| crystal | space group | theory | result |
|---|---|---|---|
| Ga₉Rb₂Cs | I4̄m2 | r²SCAN | cell volume (Z = 2) 602.9 Å³ |
| Pb₂BrCl₃ | C2/m | r2SCAN+rVV10 | cell volume 776.9 Å³; number of formula units Z 4; volume per atom 32.37 Å³ |
| Ba2NiSeO6 | P63mc | HSE06 | cell volume (Z = 2) 264.0 Å³ |
| Ca2HfSe4 | I4/mmm | HSE06 | cell volume (14 atoms) 392.5 Å³ |
| Zn3In2Se6 | R3 | r2SCAN+rVV10 | cell volume (hexagonal axes, Z = 3) 831.9 Å³; volume per atom 25.21 Å³ |
| TaHfSi | Pnma | PBE | cell volume 213.2 Å³; number of formula units Z 4; volume per atom 17.77 Å³ |
| Zn₃Hg₂Se₂Te₃ | R3m | PBEsol | cell volume (hexagonal axes, 30 atoms) 845.3 Å³ |
| NiFe₂ | Immm | PBEsol | cell volume (6 atoms) 66.19 Å³ |